## KCmS2 in R-3m, #166
r2SCAN+rVV10 results
S 3p-band center vs. VBM (occupied states): -1.64 eV

## Ag4O5Te in I4/m, #87, mobile holes (h⁺)
r2SCAN + SOC results
remark: The undoped crystal's own electrons and holes change the coefficient by 10 μV/K or more up to 10¹⁹ per cm³ at 300 K, up to 10²¹ at 600 K and up to 10²¹ at 900 K, and the second set's often at heavier doping and lower temperature too. Those values, of which some even have their sign reversed, hang on the gap, and on giving electrons and holes the same relaxation time. r2SCAN usually makes a gap too narrow. HSE06 gives these bands a gap of 0.86 eV
thermoelectric power at 300 K and a carrier density of 1e+18 cm⁻³: -155 uV/K
thermoelectric power at 300 K and a carrier density of 1e+19 cm⁻³: 117 uV/K
thermoelectric power at 300 K and a carrier density of 1e+20 cm⁻³: 257 uV/K
thermoelectric power at 300 K and a carrier density of 1e+21 cm⁻³: 144 uV/K

## ordered Pt2Sn0.5Si0.5 in R-3m, #166
DFT (r2SCAN) results
zz component of the Sn electric-field-gradient tensor in its principal axis system: 20.3 ×10²¹ V/m²
(Vxx − Vyy)/Vzz at the Sn site: 0.00
zz component of the Si electric-field-gradient tensor in its principal axis system: -1.71 ×10²¹ V/m²
(Vxx − Vyy)/Vzz at the Si site: 0.00

## C15 Co2Zr in Fd-3m, #227, (110) slab, top layer half a plane of Co, then ZrCo
DFT (r2SCAN) results
γ_avg: 2.41 J m-2
average isotropic surface stress (positive = tensile): 1.5 N/m

## Ba3SiO5(001) with a zinc-blende BN(100) overlayer
r2SCAN+rVV10 with HSE06 band edges results
valence band discontinuity ΔEv (positive if higher in BN): -1.41 eV
conduction band discontinuity ΔEc (positive if higher in BN): -0.552 eV

## Na2O3Si in Cmc21, #36
hybrid DFT (HSE06) results
computed minimum direct band gap: 6.12 eV

## black P in Cmce, #64, [100], [001] shear strain component = +4.5%
r2SCAN+rVV10 results
electronic DOS in a window of about ±0.2 eV centered on the Fermi energy: 0.018 states/eV per atom
strain energy per atom: 7.824 meV/atom
stress in shear: 2.818 GPa

## double perovskite Ba2O6SbY in Fm-3m, #225
DFT (r2SCAN) results
lowest zone-center optical phonon frequency (negative if imaginary): 26.06 cm^-1
average ε∞: 3.954
long-wavelength refractive index n∞ averaged over polarisation directions: 1.988
birefringence Δn (ne − no): 0.000

## AgHfRbTe3 in P21/m, #11, (210) slab
r2SCAN+rVV10 results
surface energy per unit area: 0.42 J m-2

## CuNi2Ti in Pmmn, #59
DFT (r2SCAN) results
Ni–Cu nearest-neighbor distance: 2.48 Å
Ti–Ni nearest-neighbor distance: 2.52 Å

## dolomite CaMg(CO3)2 in R-3, interstitial Mg
hybrid DFT (HSE06) results
remark: further charges may be stable
transition level ε(2+/+) measured from the VBM: 3.76 eV
transition level ε(2+/+) measured down from the CBM: 3.45 eV
transition level ε(+/0) measured from the VBM: 4.72 eV
transition level ε(+/0) measured down from the CBM: 2.49 eV

## zirconium-aluminum-oxygen glass (18.2 at.% Zr, 18.2 at.% Al and 63.6 at.% O), boron interstitial defect (B_i), ⟨…⟩ over sites
hybrid DFT (HSE06) results
remark: this method missed its lab check; a learned potential made the glass
vertical trap level above the valence band edge for q = +1 → +2: 1.40 eV
vertical (Franck–Condon) +1 → +2 transition level below the CBM: 3.92 eV

## AlPS4 in I-4, #82
DFT (r2SCAN) results
no: 2.165
refractive index nc (E ∥ c): 2.197

## NdPdScTe3 in P21/m, #11
r2SCAN+rVV10 results
Bader volume averaged over Nd sites: 20.8 Å3
Bader volume averaged over Pd sites: 20.1 Å3
Bader volume averaged over Sc sites: 11.6 Å3
Bader volume averaged over Te sites: 35.5 Å3

## La2PdZn4Si3 in P-4m2
DFT (r2SCAN) results
R(450 nm): 53 %
R(550 nm): 55 %
R(633 nm): 53 %
R(650 nm): 53 %

## IrNi2Sb6 in P-31m, #162
DFT (r2SCAN) results
avg. Bader charge (Ni): -0.37 e
avg. Bader charge (Ir): -0.85 e
avg. Bader charge (Sb): 0.26 e

## ordered CdS0.6Te0.4 in C2, #5
DFT (PBEsol) results
remark: doubtful
average ε∞: 7.691
long-wavelength refractive index n∞ averaged over polarisation directions: 2.773

## S3Ti in P21/m, #11
r2SCAN+rVV10 results
remark: the highest polar mode's
zone-center TO phonon frequency: 564 cm^-1

## B2Cu2O6Sr in I4/mcm, #140
hybrid DFT (HSE06) results
size of the largest magnetic moment inside any copper atomic sphere: 0.73 Bohr magnetons

## AgNa2O2Rb in Pnnm, #58
r2SCAN+D3(BJ) results
average ε∞: 3.435
long-wavelength refractive index n∞ averaged over polarisation directions: 1.853

## O5Sc2Sr2 in C2/m, #12
DFT (r2SCAN) results
bulk modulus of elasticity: 67.1 GPa

## TlPaI6 in C2/m
r2SCAN + SOC results
valence-band spin splitting Δv: 0.00 meV
valence-band spin-splitting coefficient α: 0.00 eV Å
magnitude of the conduction-band spin splitting: 0.00 meV
spin-splitting strength α in the conduction band: 0.00 eV Å

## SbV5 in Cmmm, #65
DFT (r2SCAN) results
modulus of elasticity in shear: 75.6 GPa
modulus of elasticity in tension: 194 GPa
Poisson's ratio: 0.28
D_calc: 7.19 g cm⁻³
bulk modulus of elasticity: 148 GPa
universal anisotropy index A^U: 0.17

## L21 GaNi2V
DFT (r2SCAN) results
nickel phonon band centre: 134 cm^-1
vanadium phonon band centre: 220 cm^-1
gallium phonon band centre: 183 cm^-1